First-principles data

monoclinic Y$_6$SbAs$_3$Se$_2$ (space group No. 5) was studied in PET-OMAD-S (machine-learned potential), where its formation energy equals -1.66 eV/atom.